compound & symmetry & functional & result \\
\hline
CaMn2O2(PO4)2 & Fddd & r2SCAN+U & Ca-site V$_{zz}$ 4.45 ×10²¹ V/m²; electric field gradient asymmetry η at the calcium nucleus 0.66; Ca NQCC (absolute value) 4.39 MHz; frequency of the uppermost Ca NQR line 0.897 MHz; Mn-site V$_{zz}$ -19.8 ×10²¹ V/m²; electric field gradient asymmetry η at the manganese nucleus 0.11 \\
orthorhombic Ru$_4$Nb$_3$Hf & Pmmm & DFT (r2SCAN) & Hf-site V$_{zz}$ 1.17 ×10²¹ V/m²; electric field gradient asymmetry η at the hafnium nucleus 0.21; Hf NQCC (absolute value) 95.0 MHz; frequency of the uppermost Hf NQR line 20.3 MHz \\
NiFe2Te2 & Ibam & r2SCAN+rVV10 & Te-site V$_{zz}$ 8.95 ×10²¹ V/m²; electric field gradient asymmetry η at the tellurium nucleus 0.48 \\
orthorhombic Ge$_4$SbTe$_5$ (GST-415) & Immm & r2SCAN+rVV10 & Sb-site V$_{zz}$ -8.37 ×10²¹ V/m²; electric field gradient asymmetry η at the antimony nucleus 0.45; Sb NQCC (absolute value) 110 MHz; frequency of the uppermost Sb NQR line 31.8 MHz \\
GdNi4P2 & P42/mnm & DFT (r2SCAN) & Gd-site V$_{zz}$ -7.09 ×10²¹ V/m²; electric field gradient asymmetry η at the gadolinium nucleus 0.07; Gd NQCC (absolute value) 218 MHz; frequency of the uppermost Gd NQR line 109 MHz; Ni-site V$_{zz}$ -1.74 ×10²¹ V/m²; electric field gradient asymmetry η at the nickel nucleus 0.17 \\
monoclinic InBi$_2$YO$_6$ & P2$_1$/c & DFT (r2SCAN) & Y-site V$_{zz}$ 3.24 ×10²¹ V/m²; electric field gradient asymmetry η at the yttrium nucleus 1; Bi-site V$_{zz}$ 17.9 ×10²¹ V/m²; electric field gradient asymmetry η at the bismuth nucleus 0.26; Bi NQCC (absolute value) 182 MHz; frequency of the uppermost Bi NQR line 30.2 MHz \\
cubic Al$_7$Sr & Fm$\bar{3}$m & DFT (r2SCAN) & Sr-site V$_{zz}$ 0.00 ×10²¹ V/m² \\
orthorhombic Co$_2$NiO$_6$ & Cmce & r2SCAN+U+rVV10 & Ni-site V$_{zz}$ -2.88 ×10²¹ V/m²; electric field gradient asymmetry η at the nickel nucleus 0.04; Ni NQCC (absolute value) 11.3 MHz; frequency of the uppermost Ni NQR line 5.65 MHz; Co-site V$_{zz}$ 13.5 ×10²¹ V/m²; electric field gradient asymmetry η at the cobalt nucleus 0.04 \\
monoclinic MgBaSbF$_7$ & P2$_1$/c & DFT (r2SCAN) & Ba-site V$_{zz}$ 11.6 ×10²¹ V/m²; electric field gradient asymmetry η at the barium nucleus 0.77; Ba NQCC (absolute value) 66.3 MHz; frequency of the uppermost Ba NQR line 36.3 MHz; Mg-site V$_{zz}$ -1.16 ×10²¹ V/m²; electric field gradient asymmetry η at the magnesium nucleus 0.36 \\
rhombohedral Pt$_3$Pd$_6$CaSr$_2$ & R$\bar{3}$m & DFT (r2SCAN) & Sr-site V$_{zz}$ 1.13 ×10²¹ V/m²; electric field gradient asymmetry η at the strontium nucleus 0.00; Sr NQCC (absolute value) 8.33 MHz; frequency of the uppermost Sr NQR line 1.39 MHz; Ca-site V$_{zz}$ 3.96 ×10²¹ V/m²; electric field gradient asymmetry η at the calcium nucleus 0.00 \\
tetragonal ZnAl$_2$Te$_4$ (zinc aluminum telluride) & I$\bar{4}$ & r2SCAN+rVV10 & Zn-site V$_{zz}$ 0.22 ×10²¹ V/m²; electric field gradient asymmetry η at the zinc nucleus 0.00; Zn NQCC (absolute value) 0.652 MHz; frequency of the uppermost Zn NQR line 0.196 MHz; Te-site V$_{zz}$ -24.4 ×10²¹ V/m²; electric field gradient asymmetry η at the tellurium nucleus 0.37 \\
orthorhombic Al$_2$Ga$_8$NiLa$_3$ & Pmmm & DFT (r2SCAN) & Ni-site V$_{zz}$ -1.87 ×10²¹ V/m²; electric field gradient asymmetry η at the nickel nucleus 0.73; Ni NQCC (absolute value) 7.32 MHz; frequency of the uppermost Ni NQR line 3.97 MHz; Al-site V$_{zz}$ 3.08 ×10²¹ V/m²; electric field gradient asymmetry η at the aluminum nucleus 0.39 \\
tetragonal Pd$_2$ScY$_2$ & P4/mbm & DFT (r2SCAN) & Y-site V$_{zz}$ -4.40 ×10²¹ V/m²; electric field gradient asymmetry η at the yttrium nucleus 0.95; Sc-site V$_{zz}$ 1.84 ×10²¹ V/m²; electric field gradient asymmetry η at the scandium nucleus 0.00; Sc NQCC (absolute value) 9.79 MHz; frequency of the uppermost Sc NQR line 2.10 MHz \\
monoclinic MgPdCm$_2$O$_6$ & P2$_1$/c & DFT (r2SCAN) & Mg-site V$_{zz}$ -0.28 ×10²¹ V/m²; electric field gradient asymmetry η at the magnesium nucleus 0.75; Mg NQCC (absolute value) 1.37 MHz; frequency of the uppermost Mg NQR line 0.377 MHz \\
monoclinic C$_{21}$H$_{17}$AsO & P2$_1$ & r2SCAN+rVV10 & As-site V$_{zz}$ -24.9 ×10²¹ V/m²; electric field gradient asymmetry η at the arsenic nucleus 0.08; As NQCC (absolute value) 187 MHz; frequency of the uppermost As NQR line 93.7 MHz; O-site V$_{zz}$ 17.2 ×10²¹ V/m²; electric field gradient asymmetry η at the oxygen nucleus 0.68 \\
cubic Hf$_3$PSe$_3$ & I4$_1$32 & DFT (r2SCAN) & Hf-site V$_{zz}$ -4.98 ×10²¹ V/m²; electric field gradient asymmetry η at the hafnium nucleus 0.69; Hf NQCC (absolute value) 406 MHz; frequency of the uppermost Hf NQR line 82.7 MHz; P-site V$_{zz}$ -0.164 ×10²¹ V/m²; electric field gradient asymmetry η at the phosphorus nucleus 0.00 \\